DFT results

Cr4SnSe8 (F-43m, cubic); r2SCAN meta-GGA; V_zz at the Cr nucleus -1.16 ×10²¹ V/m²; (V_xx − V_yy)/V_zz at the Cr site 0.00; size of the Cr NMR quadrupolar coupling C_Q 4.22 MHz; Cr NQR frequency ν_NQR (highest line) 2.11 MHz; V_zz at the Sn nucleus 0.00 ×10²¹ V/m²
NaFe3V3O12 (P1, triclinic); r2SCAN+U; 24 component of the elastic stiffness tensor in Voigt notation 2.3 GPa; 25 component of the elastic stiffness tensor in Voigt notation 1.6 GPa; 26 component of the elastic stiffness tensor in Voigt notation 0.3 GPa; 34 component of the elastic stiffness tensor in Voigt notation 2.6 GPa; 35 component of the elastic stiffness tensor in Voigt notation 2.7 GPa; 36 component of the elastic stiffness tensor in Voigt notation -1.0 GPa
Ca4Ti3O10 (Pbca, orthorhombic); HSE06 hybrid DFT; theoretical band gap E_g 4.02 eV
Sr2P2Se6 (P21/c, monoclinic); r2SCAN+rVV10; hull distance 0.0 meV per atom; energy of cohesion 3.86 eV/atom; density ρ 4.43 g/cm^3
Pd12Sn3Te (P4/mmm, tetragonal); r2SCAN meta-GGA; average Pd Bader charge -0.24 e; average Sn Bader charge 0.87 e; average Te Bader charge 0.29 e
SrCa2Mg9 (R-3m, rhombohedral); r2SCAN meta-GGA; ε′(633 nm) -13; imaginary part of the relative permittivity at 633 nm 10
CuGaSeTe (I212121, orthorhombic), biaxial ε_∥ = +2.4%, (100) plane; DFT-LDA; lowest Γ-point phonon frequency excluding acoustic modes (imaginary reported as negative) 61.64 cm⁻¹
VSbF2 (C2/m, monoclinic); r2SCAN+U+rVV10; V_zz at the V nucleus 1.51 ×10²¹ V/m²; (V_xx − V_yy)/V_zz at the V site 0.04; size of the V NMR quadrupolar coupling C_Q 1.90 MHz; V NQR frequency ν_NQR (highest line) 0.407 MHz; V_zz at the Sb nucleus -17.6 ×10²¹ V/m²; (V_xx − V_yy)/V_zz at the Sb site 0.13
CaAs2S3O (Cm); DFT (PBEsol); theoretical direct gap E_g,dir 1.263 eV
I4/m CsAgO(110) on R-3m KYS2(10-14); r2SCAN+rVV10 with HSE06 band edges; VBO (CsAgO relative to KYS2) -0.46 eV; CBO (CsAgO relative to KYS2) -0.98 eV
PbSi3 (P3m1, trigonal); HSE12s; theoretical band gap E_g 0.00 eV
Y4CoIr (C2/c, monoclinic); r2SCAN meta-GGA; saturation magnetization 0.009 T; spin polarisation at the Fermi level -11 %
WIrP (Pnma, orthorhombic); r2SCAN meta-GGA; modulus of elasticity in shear 131 GPa; modulus of elasticity 339 GPa; negative ratio of transverse to axial strain 0.30; density ρ 16.2 g/cm^3; bulk modulus B 275 GPa; universal anisotropic index 0.34
cubic ZrC(100)/mullite-type Bi2Al4O9(100), coincidence cell 3; r2SCAN+rVV10; shortest interatomic distance across the interface 3.01 Å; interface dipole barrier 0.0862 eV
MgInGaTe4 (I-4); HSE06 hybrid DFT; theoretical band gap E_g 2.15 eV
bismuth diselenide (C2/m, monoclinic), temperature: 300 K; r2SCAN+rVV10; median phonon mean free path for heat conduction 23 nm; median speed of heat-carrying phonons 1.5 km/s; median relaxation time τ of the heat carriers 14 ps